First-principles data

Within r2SCAN, MgB$_{4}$O$_{7}$ [No. 63] (at a temperature of 300 K) is found to have a size of cubic forces relative to harmonic forces in per cent for classical thermal motion of 10, a four-phonon scattering as a percentage of all scattering of heat-carrying phonons of 2 and a coherences' conductivity κ$_{C}$ as a percentage of total lattice thermal conductivity of 2.

Within r²SCAN + SOC, n-type conduction in BaAgAuSe$_{2}$ [No. 67] (remark: The undoped crystal's own electrons and holes change the coefficient by 10 μV/K or more up to 10¹⁸ per cm³ at 900 K, and the second set's often at heavier doping and lower temperature too. Those values hang on the gap, and on giving electrons and holes the same relaxation time. r2SCAN usually makes a gap too narrow. HSE06 gives these bands a gap of 1.26 eV) is found to have a thermoelectric power at 300 K and a carrier density of 1e+18 cm⁻³ of -499 μV K⁻¹, a thermoelectric power at 300 K and a carrier density of 1e+19 cm⁻³ of -304 μV K⁻¹, a thermoelectric power at 300 K and a carrier density of 1e+20 cm⁻³ of -130 μV K⁻¹ and a thermoelectric power at 300 K and a carrier density of 1e+21 cm⁻³ of -48 μV K⁻¹.

Within r2SCAN, NaAlSbH [No. 166] is found to have a nearest-neighbour Al–H distance of 1.65 Å, a nearest-neighbour Na–H distance of 2.58 Å, a nearest-neighbour Al–Sb distance of 2.67 Å and a nearest-neighbour Na–Sb distance of 3.32 Å.

Pd$_{4}$Zn$_{2}$GaSn [No. 123] was studied in r2SCAN (remark: metallic, and in good metals electrons carry most of the heat), where its κ$_{e}$ at 300 K (Wiedemann–Franz, PBEsol) equals 44 W/(m K), its K/μ equals 4.49, its longitudinal sound velocity v$_{L}$ equals 4.39 km/s, its shear sound velocity equals 1.82 km/s, its average acoustic velocity equals 2.06 km/s, its Debye temperature T$_{D}$ equals 248 K and its minimum lattice thermal conductivity κ$_{min}$ equals 0.73 W/(m K).

CaAgSi [No. 187] was studied in r2SCAN, where its reflectance at 450 nm equals 52 %, its reflectance at 550 nm equals 55 %, its reflectance at 633 nm equals 49 % and its reflectance at 650 nm equals 48 %.

Co$_{2}$Rh$_{4}$Ir$_{3}$ [No. 12] was studied in r2SCAN, where its nearest-neighbour Co–Rh distance equals 2.60 Å, its nearest-neighbour Co–Ir distance equals 2.62 Å and its nearest-neighbour Rh–Ir distance equals 2.64 Å.

Within PBEsol+DMFT, Hf$_{8}$NiCo$_{3}$ [No. 123] (+2.25% isotropic strain within the (001) plane) is found to have a calculated VBM–CBM gap of 0.00 eV.

Within HSE06 + SOC, holes in Ca3GeO [Pnma] is found to have a max. power factor/τ (T = 600 K) of 21 ×10¹⁰ W/(m K² s) and a max. power factor/τ (T = 900 K) of 40 ×10¹⁰ W/(m K² s).

Ca3EuI8 [R-3m] was studied in r²SCAN+rVV10, where its DOS effective mass m$_{d}$* of the conduction band equals 0.78 m_e, its conduction-band effective DOS at 300 K equals 1.7e+19 per cm³, its separation between the lowest conduction band and the next one of the same spin equals 0.00 eV, its energy separation to the opposite-spin conduction band minimum equals 0.15 eV, its hole DOS effective mass equals 33 m_e and its effective density of states for holes at T = 300 K equals 4.8e+21 per cm³.

Ba2Ga2TaNbO10 [P-1] (-1.2% biaxial strain in the (001) plane) was studied in PET-OMAD-S (machine-learned potential), where its strain energy per atom equals 1.903 meV per atom and its average in-plane normal stress (+ tensile, − compressive) equals -1.696 GPa.

Within PBE, B1 HfN is found to have a ΔE$_{f}$ of -1.68 eV/atom. In experiments on it, the formation enthalpy is -369.4 kJ/mol (NaCl type).

Within r2SCAN, perovskite SrHfS3 [Pnma] (at 300 K) is found to have an a-axis κ$_{ph}$ within one 100 nm crystallite of 1.7 W/(m K), an intragrain lattice thermal conductivity along b for a grain size of 100 nm of 1.7 W/(m K) and a κ$_{L}$ along c in a single 100 nm grain of 1.4 W/(m K).

A neutral Se vacancy (next to 3 Cu and 1 Pd) in PdCu2Se4 [Imma] (28-atom cell, from the pure elements) was studied in PET-OMAD-S (machine-learned potential), where its formation energy equals 0.95 eV.

Ba$_{2}$CdNpS$_{5}$ [No. 36] was studied in r²SCAN+rVV10, where its atomic volume equals 26.6 Å3/atom.

Zr$_{4}$NO [No. 109] was studied in r2SCAN, where its density of states N(E) averaged over approximately E$_{F}$ ± 0.4 eV equals 0.441 states/eV per atom.

H$_{\mathrm{i}}^{0}$ in BaTi$_{2}$AlO$_{6}$ [No. 8] (30-atom supercell, elemental reference states) was studied in HSE06 (remark: doubtful: it includes the strain energy of another functional's geometry), where its formation energy equals 1.85 eV.

Cu$_{2}$GeTeSe$_{2}$ [No. 36] was studied in r²SCAN+rVV10, where its bulk modulus B$_{0}$ equals 66 GPa.

Within r2SCAN, Y$_{2}$Co$_{3}$Ga$_{9}$ [No. 63] is found to have an average net Bader charge per Y atom of 1.58 e, an average net Bader charge per Co atom of -0.56 e and an average net Bader charge per Ga atom of -0.16 e.

Ruddlesden-Popper Sr3Fe2O6 [I4/mmm] was studied in r2SCAN, where its Néel point equals 426 K, its mean-field ordering temperature equals 835 K, its Curie–Weiss temperature equals -798 K, its magnon bandwidth equals 94 meV and its maximum spin wave speed c$_{max}$ equals 39 km/s.

The (112) surface of BaCaTe4 [P4/nbm] was studied in r2SCAN, where its surface ionization energy equals 4.16 eV.

Within r2SCAN, Rh$_{2}$In$_{9}$ [No. 14] is found to have a plasma energy of 3.32 eV, an rms band velocity at the Fermi level of 5.49 ×10⁵ m/s, a resistivity–mean free path product (ρλ) of 26.4 ×10⁻¹⁶ Ω m², a minimum plasma frequency of 2.70 eV, a maximum plasma frequency of 3.71 eV and a resistivity scaling figure of merit ρλ for the best axis of 22.0 ×10⁻¹⁶ Ω m².

Ga$_{3}$Al$_{2}$P$_{2}$N$_{3}$ [No. 160] was studied in PBEsol, where its θ$_{D}$^el equals 514.9 K.

Sc$_{4}$BiS$_{2}$ [No. 63] was studied in r2SCAN, where its number of electrons in occupied 3p states per S atom equals 4.7 and its centre of gravity of the occupied S 3p states with respect to the Fermi energy equals -5.60 eV.

Ca2AlRuO6 [C2/m] was studied in r2SCAN, where its ∂E$_{g}$/∂p equals -3.8 meV/GPa, its calculated hydrostatic deformation potential of the gap (dE_g/dlnV) equals 0.73 eV, its calculated derivative of the smallest direct gap with respect to ln V equals 0.53 eV, its volume dependence of the magnetic moment, ∂ln m/∂ln V equals 0.17 and its bulk modulus equals 191 GPa.

Within r2SCAN, Pd$_{5}$AlSb [No. 123] is found to have a ΔE$_{f}$ of -0.58 eV/atom.

Bi2Mg10Te7 [Imm2] was studied in r²SCAN+rVV10, where its ρ$_{calc}$ equals 4.13 g/cm3, its energy relative to competing phases equals 37 meV per atom and its crystal binding energy relative to isolated atoms equals 2.95 eV/atom.

a tetragonal HfO$_{2}$(100)/cubic KHgF$_{3}$(110) stack was studied in r²SCAN+rVV10 with HSE06 band edges, where its valence-band offset (HfO$_{2}$ minus KHgF$_{3}$) equals -0.56 eV and its conduction-band offset (HfO$_{2}$ minus KHgF$_{3}$) equals 3.57 eV.

Within r²SCAN+rVV10, La2FeCo [R3m] is found to have a number of electrons in occupied 3d states per Co atom of 7.8 and a centre of gravity of the occupied Co 3d states with respect to the Fermi energy of -2.01 eV.

Within r2SCAN, Y$_{7}$CmB$_{16}$ [No. 191] is found to have a ρ$_{calc}$ of 5.91 g/cm3, an energy relative to competing phases of 27 meV per atom, a crystal binding energy relative to isolated atoms of 6.09 eV/atom and a N(E$_{F}$) of 0.29 per eV per atom.

Within r2SCAN, Sc$_{3}$Co$_{2}$ZnIn$_{3}$ [No. 174] is found to have a local magnetic moment on Sc of 0.12 μ_B.

Within r²SCAN + SOC, YWC$_{2}$ [No. 62] (remark: The undoped crystal's own electrons and holes change the coefficient by 10 μV/K or more up to 10²¹ per cm³ at 300 K, up to 10²¹ at 600 K and up to 10²¹ at 900 K, and the second set's often at heavier doping and lower temperature too. Those values, of which some even have their sign reversed, hang on the overlap, and on giving electrons and holes the same relaxation time. r2SCAN can close a real gap. HSE06 gives these bands no gap) is found to have a relaxation-time-normalized electrical conductivity of the undoped crystal at 300 K of 180 ×10¹⁸ per Ω m s, a relaxation-time-normalized electrical conductivity of the undoped crystal at 600 K of 180 ×10¹⁸ per Ω m s and a relaxation-time-normalized electrical conductivity of the undoped crystal at 900 K of 180 ×10¹⁸ per Ω m s.

Within r2SCAN, Ca2Ni12Ge7 [P-6] is found to have a nearest-neighbour Ni–Ge distance of 2.27 Å and a nearest-neighbour Ca–Ge distance of 2.98 Å.